Crystal & Space group & System & Method & Remark & Result \\
\hline
KNaAu$_2$Se$_2$ & Amm2 & - & DD-r2SCANH & - & theoretical electronic band gap 3.16 eV \\
Tb$_3$CuGeSe$_7$ & P6$_3$ & - & HSE & 4f levels left out & theoretical electronic band gap 2.07 eV \\
Rh$_2$Ir & I4/mmm & - & r²SCAN & - & plasma frequency 9.22 eV; rms band velocity at the Fermi level 6.55 ×10⁵ m/s; λ × ρ$_0$ 4.02 ×10⁻¹⁶ Ω m²; minimum plasma energy ħω_p 8.43 eV; maximum plasma energy ħω_p 9.59 eV; resistivity–mean free path product along the best axis 3.72 ×10⁻¹⁶ Ω m² \\
MgMn$_2$MoO$_6$ & Pna2$_1$ & - & r2SCAN+U & - & theoretical density 4.67 g/cm3; decomposition energy ΔE$_d$ (compound minus competing phases) 60 meV/atom \\
PdAlO$_2$ & P6$_3$/mmc & - & SevenNet-l3i5 (machine-learned potential) & - & incompressibility 143 GPa \\
MgAg$_2$ZnIn & P3m1 & - & r²SCAN & - & mean atomic volume 19.6 Å3/atom \\
dolomite CaMg(CO3)2 & R-3 & at 600 K & r²SCAN & - & cubic anharmonic force as a percentage of the harmonic force at classical thermal displacements 18; percentage of the inverse lifetime of heat-carrying phonons due to four-phonon collisions 25; tunnelling contribution as a percentage of thermal conductivity 17 \\
Ti$_4$NiRh & P4/mmm & - & r²SCAN & - & resistivity–mean free path product along the worst axis 21.8 ×10⁻¹⁶ Ω m² \\
MnGeO & Imm2 & at T = 300 K & r²SCAN & - & median v$_g$ (heat carriers, lowest-κ direction) 1.9 km/s; median lifetime of heat-carrying phonons along the direction of lowest thermal conductivity 10 ps \\
HgUO$_4$ & Cmmm & - & r2SCAN+rVV10 & - & m$_e$* along a 5.0 m_0; electron mass parallel to the c-axis 6.8 m_0; electron effective mass along b 22 m_0 \\
C28H32MnN10O8 & P-1 & - & r2SCAN+rVV10 & - & N 2p orbital occupancy per atom 3.0; occupied N 2p band center relative to the valence band maximum -6.74 eV; H 1s orbital occupancy per atom 0.6; occupied H 1s band center relative to the valence band maximum -7.66 eV \\
AgMg$_3$PdVO$_4$(PO$_4$)$_2$ (010) surface & C2/c & - & r2SCAN+rVV10 & - & surface energy 1.08 J/m2 \\
ScV$_2$Ga$_4$ & I4/mmm & - & r²SCAN & - & logarithmic volume derivative of the magnetic moment 2.42; bulk modulus 108 GPa \\
Sc$_8$CP$_3$Te$_4$ & R$\bar{3}$m & - & r²SCAN & - & Sc-3d N(E$_F$) per eV per Sc atom 0.69; C-2p N(E$_F$) per eV per C atom 0.053; P-3p N(E$_F$) per eV per P atom 0.057; Te-5s N(E$_F$) per eV per Te atom 0.005; Te-5p N(E$_F$) per eV per Te atom 0.084 \\
delafossite AgFeO2 & R-3m & (01-15) surface, ending in half a plane of Ag over O, from the bulk band edges & r2SCAN+U & - & CBM depth below vacuum 3.44 eV \\
sulvanite-type copper tantalum telluride & - & - & r²SCAN & - & implicit (volume expansion) part of the temperature derivative of the energy gap at 300 K 0.07 meV/K; ΔE$_g$ from zero-point lattice expansion 7 meV; band gap shift at 300 K due to zero-point and thermal lattice expansion 23 meV \\